| formula | space group | system | functional | remark | result |
|---|---|---|---|---|---|
| tetragonal Ga2NiV | P4/mmm | - | r²SCAN | - | bare intraband plasma frequency ħω_p 2.96 eV; energy of the lowest-lying plasmon 17.20 eV; fraction of incident sunlight absorbed by an opaque specimen 47 %; luminous transmittance T_lum for a 10 nm thin film 21 %; spectral width of the hyperbolic regime 0.00 eV; interband ε_2 averaged over 800–2500 nm 31 |
| orthorhombic Sn3AlNb12 | Pmmm | - | r²SCAN | - | DOS at the Fermi level 1.40 per eV per atom |
| tetragonal CuRh2Sc | P4/mmm | - | r²SCAN | - | electric field gradient V_zz at Cu -2.28 ×10²¹ V/m²; Cu quadrupolar asymmetry parameter η_Q 0.00; Cu NQCC (absolute value) 12.1 MHz; position of the highest-frequency peak in the copper NQR spectrum 6.06 MHz |
| a-Hf0.58Al0.25Ta0.17O1.96 | - | - | r2SCAN+rVV10 | a learned potential made the glass; this method failed its lab check; its conductivities tend to be low | Allen-Feldman thermal conductivity at 300 K 0.816 W m⁻¹ K⁻¹; thermal diffusivity (300 K) 0.325 mm²/s |
| tetragonal Au3Ag2 | P4/m | - | r²SCAN | - | DOS at the Fermi level (SOC included) 0.26 per eV per atom |
| Y2NiAuGa4 | Amm2 | - | r²SCAN | - | average volume of yttrium atoms by Bader partitioning 15.3 Å^3; average volume of nickel atoms by Bader partitioning 16.9 Å^3; average volume of gold atoms by Bader partitioning 24.3 Å^3; average volume of gallium atoms by Bader partitioning 18.1 Å^3 |
| Zr3O | R-3c | O 1s core level, reference: IrO2, in space group 136 | r²SCAN | - | binding energy E_B (E_F = 0) 531.72 eV; shift in binding energy 1.72 eV; initial-state core-level shift 1.15 eV; relaxation contribution to the binding energy shift 0.58 eV |
| monoclinic Gd3Te2Se2 | C2/m | - | r2SCAN+rVV10 | - | magnitude of m_s(Gd) with SOC 7.01 Bohr magnetons |
| monoclinic YNaP2O7 | P2_1 | temp. 300 K | r²SCAN | - | median heat-carrier speed 2.2 km/s |
| orthorhombic Au3Rb4Br | Cmcm | - | r²SCAN | - | computed band gap 0.57 eV |
| monoclinic Bi2Te2Se | P2_1/m | - | r2SCAN+SOC | The undoped crystal's own electrons and holes change the coefficient by 10 μV/K or more up to 10¹⁹ per cm³ at 300 K, up to 10²⁰ at 600 K and up to 10²¹ at 900 K, and the second set's often at heavier doping and lower temperature too. Those values, of which some even have their sign reversed, hang on the gap, and on giving electrons and holes the same relaxation time. r2SCAN usually makes a gap too narrow. HSE06 gives these bands a gap of 0.17 eV | electrical conductivity per relaxation time σ/τ of the undoped material at 300 K 0.61 ×10¹⁸ per Ω m s; electrical conductivity per relaxation time σ/τ of the undoped material at 600 K 4.2 ×10¹⁸ per Ω m s; electrical conductivity per relaxation time σ/τ of the undoped material at 900 K 10 ×10¹⁸ per Ω m s |
| L12 ZnCu3 | - | - | r²SCAN | - | wavelength of the dip in reflectivity 420 nm; dip reflectance 43 % |
| cubic BiSn4In4Sb3 | P-43m | - | r²SCAN | doubtful: the cell and its end members may not have kept one structure | energy of mixing ΔE_mix (reference states: InSnBi and InSnSb, both in space group F-43m) -0.458 meV/atom |
| cubic Rh2Nb | Fd-3m | - | HSE06 | - | computed band gap 0.00 eV |
| tetragonal LiSi2B | P4_2/nmc | temp. 600 K | r²SCAN | - | lattice thermal conductivity κ_L in the a direction 6.5 W m⁻¹ K⁻¹; lattice thermal conductivity along the b axis 6.5 W m⁻¹ K⁻¹; κ_L along c 6.5 W m⁻¹ K⁻¹ |
| tetragonal Ga2SiTe | I-42d | temp. 600 K | r2SCAN+rVV10 | - | lattice component of thermal conductivity (κ_l) 5.5 W m⁻¹ K⁻¹; κ_L (isotopically pure) 5.6 W m⁻¹ K⁻¹; phonon thermal conductivity κ_ph in grains of size 100 nm 3.1 W m⁻¹ K⁻¹; phonon thermal diffusivity 3.5 mm²/s; constant-volume heat capacity 1.59 MJ/(m³ K); anharmonic phonon line width in % of frequency (heat-capacity-weighted average) 1.5 |